{"formula": "HfO2: monoclinic HfO2 with 3 C and 1 Ti added, and 1 Hf and 1 O removed, in charge state +2, structure 029fd2", "xc": "r2SCAN meta-GGA", "energy change from the start [eV]": -1.25}
{"formula": "Si: the Si(001) surface with 2 P and 4 H added, structure 8d6102", "xc": "PBEsol", "energy change from the start [eV]": -0.07}